Computed values

At the PBEsol level, hexagonal Y₃NiGa₃Si₂ (space group P6̄2m, #189) shows a cell volume (Z = 1) of 163.6 Å³.
According to LDA, cubic Pd₇Al (space group Fm3̄m, #225) has a cell volume (32 atoms) of 450.0 Å³ and a volume per atom of 14.06 Å³.